Crystal	Symmetry	Functional	Result
PBr₇	#62	r²SCAN+rVV10	lattice vibrational entropy at 50 K 89.6 J/(mol K); lattice vibrational entropy at 100 K 179.2 J/(mol K); lattice vibrational entropy at 200 K 292.8 J/(mol K); lattice vibrational entropy at 298 K 365.6 J/(mol K); lattice vibrational entropy at 600 K 500.0 J/(mol K); lattice vibrational entropy at 1000 K 600.8 J/(mol K)
MnGaAl	P42/mmc	PBEsol+DMFT	linear specific heat coefficient γ 26.403 mJ/(mol K²)
La₃AuZn	#63	r2SCAN	E_above_hull 49 meV/atom; cohesive energy Ec 3.80 eV atom⁻¹; total density of states (TDOS) at EF 0.75 per eV per atom; bare Sommerfeld coefficient 8.85 mJ/(mol K²); density ρ 7.73 g/cm³; formation energy per atom including spin-orbit coupling -0.470 eV atom⁻¹
MnRhP	Pnma	r2SCAN	E_above_hull 0.0 meV/atom; cohesive energy Ec 4.77 eV atom⁻¹; total density of states (TDOS) at EF 0.36 per eV per atom; bare Sommerfeld coefficient 2.58 mJ/(mol K²); density ρ 7.82 g/cm³